Simulation summary

Q: What does r2SCAN + spin-orbit coupling give for Zr4FeZn3 (P4/mmm)?
A: The MAE per unit volume is 0.11 MJ/m³.